Calculated properties

cristobalite-like germanium diselenide (I-42d) by DFT (r2SCAN) → per-axis u_rms of Ge at T = 0 K 4.3 pm, per-axis u_rms of Ge at T = 300 K 11.3 pm, per-axis u_rms of Se at T = 0 K 4.8 pm, per-axis u_rms of Se at T = 300 K 13.0 pm
tetragonal AgCuCdSiSe₄ (I-4) by DFT (r2SCAN) → per-axis u_rms of Ag at T = 0 K 5.5 pm, per-axis u_rms of Ag at T = 300 K 17.5 pm, per-axis u_rms of Cd at T = 0 K 4.8 pm, per-axis u_rms of Cd at T = 300 K 14.2 pm
cubic ordered AlSb₀.₁₂₅As₀.₈₇₅ (F-43m) by DFT (r2SCAN) → per-axis u_rms of Al at T = 0 K 5.2 pm, per-axis u_rms of Al at T = 300 K 9.1 pm, per-axis u_rms of As at T = 0 K 4.1 pm, per-axis u_rms of As at T = 300 K 8.4 pm, per-axis u_rms of Sb at T = 0 K 3.8 pm, per-axis u_rms of Sb at T = 300 K 8.7 pm
Na3In(PO4)2 (C2/m) by DFT (r2SCAN) → per-axis u_rms of O at T = 0 K 6.0 pm, per-axis u_rms of O at T = 300 K 9.9 pm, per-axis u_rms of Na at T = 0 K 6.8 pm, per-axis u_rms of Na at T = 300 K 12.5 pm, per-axis u_rms of P at T = 0 K 4.0 pm, per-axis u_rms of P at T = 300 K 6.9 pm
CuAu-ordered GaAlAs2 (P-4m2) by DFT (r2SCAN) → per-axis u_rms of Al at T = 0 K 5.1 pm, per-axis u_rms of Al at T = 300 K 8.9 pm, per-axis u_rms of Ga at T = 0 K 4.3 pm, per-axis u_rms of Ga at T = 300 K 9.0 pm, per-axis u_rms of As at T = 0 K 4.0 pm, per-axis u_rms of As at T = 300 K 8.3 pm
trigonal ordered MoTe₀.₅S₁.₅ (P3m1) by DFT (r2SCAN) → per-axis u_rms of S at T = 0 K 4.5 pm, per-axis u_rms of S at T = 300 K 7.7 pm, per-axis u_rms of Mo at T = 0 K 3.2 pm, per-axis u_rms of Mo at T = 300 K 6.7 pm, per-axis u_rms of Te at T = 0 K 3.3 pm, per-axis u_rms of Te at T = 300 K 7.4 pm